{"compound": "Na3RhF6", "space_group": "#12", "method": "r2SCAN", "magnetic moment per formula unit [μB]": 0.00}
{"compound": "Co2MnPb", "space_group": "#225", "method": "r2SCAN", "magnetic moment per formula unit [μB]": 5.6}
{"compound": "Rb2Sb3", "space_group": "Fmmm", "method": "r2SCAN+rVV10", "magnetic moment per formula unit [μB]": 0.00}
{"compound": "InMoO4", "space_group": "#65", "method": "r2SCAN", "remark": "the magnetic order is undecided", "magnetic moment per formula unit [μB]": 1.00}
{"compound": "CdNdPd", "space_group": "#189", "method": "r2SCAN", "remark": "other calculations of this phase find no net moment", "magnetic moment per formula unit [μB]": 3.70}
{"compound": "Bi2Sb2Te7", "space_group": "R-3m", "method": "r2SCAN+D4", "magnetic moment per formula unit [μB]": 0.00}
{"compound": "RbCo3O6", "space_group": "#12", "method": "LDA", "remark": "other calculations of this phase find no net moment", "magnetic moment per formula unit [μB]": 1.99}
{"compound": "Co3NiCu3Zn", "space_group": "#187", "method": "PBE", "remark": "another spin order may be lower", "magnetic moment per formula unit [μB]": 4.93}
{"compound": "Tl2S3", "space_group": "P61", "method": "r2SCAN", "magnetic moment per formula unit [μB]": 0.00}
{"compound": "La3Ni", "space_group": "#62", "method": "r2SCANh", "magnetic moment per formula unit [μB]": 1.05}
{"compound": "Sr7S2Br10", "space_group": "#6", "method": "r2SCAN", "magnetic moment per formula unit [μB]": 0.00}
{"compound": "LiNbTeSe", "space_group": "#186", "method": "r2SCAN", "magnetic moment per formula unit [μB]": 0.00}
{"compound": "RbSrCl3", "space_group": "#62", "method": "r2SCAN+rVV10", "magnetic moment per formula unit [μB]": 0.00}
{"compound": "RePt2", "space_group": "#164", "method": "LDA", "magnetic moment per formula unit [μB]": 0.00}
{"compound": "Sr3TbHg3Tl", "space_group": "#166", "method": "r2SCAN", "remark": "4f moments left out", "magnetic moment per formula unit [μB]": 0.00}
{"compound": "Cu3InSe4", "space_group": "I-42m", "method": "PBEsol", "magnetic moment per formula unit [μB]": 0.00}
{"compound": "LaCo2SiP", "space_group": "#107", "method": "PBEsol", "magnetic moment per formula unit [μB]": 1.09}
{"compound": "Sc2NbVO7", "space_group": "#8", "method": "LDA", "remark": "another spin order may be lower", "magnetic moment per formula unit [μB]": 2.00}
{"compound": "ZrTiCu2", "space_group": "P3m1", "method": "r2SCAN", "magnetic moment per formula unit [μB]": 0.00}
{"compound": "Fe2CoNi2", "space_group": "#166", "method": "PBEsol", "remark": "another spin order may be lower", "magnetic moment per formula unit [μB]": 7.54}
{"compound": "KPd2Sn", "space_group": "R-3m", "method": "r2SCAN", "magnetic moment per formula unit [μB]": 0.00}
{"compound": "PbNiF6", "space_group": "#148", "method": "r2SCAN+U", "magnetic moment per formula unit [μB]": 0.00}
{"compound": "MnGa2Sb2", "space_group": "#72", "method": "r2SCAN+rVV10", "magnetic moment per formula unit [μB]": 2.93}
{"compound": "BaCa3Cu2", "space_group": "#6", "method": "r2SCAN", "magnetic moment per formula unit [μB]": 0.00}
{"compound": "RbAgPuTe3", "space_group": "#63", "method": "r2SCAN+rVV10", "magnetic moment per formula unit [μB]": 0.00}
{"compound": "KYCoBr6", "space_group": "#5", "method": "r2SCAN+U+rVV10", "magnetic moment per formula unit [μB]": 0.00}
{"compound": "Mn3Ge", "space_group": "#225", "method": "vdW-DF-cx", "remark": "another spin order may be lower", "magnetic moment per formula unit [μB]": 7.21}
{"compound": "LiLa2RuO6", "space_group": "P21/c", "method": "r2SCAN", "magnetic moment per formula unit [μB]": 0.00}
{"compound": "PtCoNi6", "space_group": "#123", "method": "LDA", "remark": "another spin order may be lower", "magnetic moment per formula unit [μB]": 5.46}
{"compound": "Y4BiS2", "space_group": "#63", "method": "r2SCAN", "magnetic moment per formula unit [μB]": 0.00}
{"compound": "Ni2Fe2CoPd2", "space_group": "#6", "method": "PBEsol", "remark": "another spin order may be lower", "magnetic moment per formula unit [μB]": 9.19}
{"compound": "La2Al3Si", "space_group": "#191", "method": "r2SCAN", "magnetic moment per formula unit [μB]": 0.00}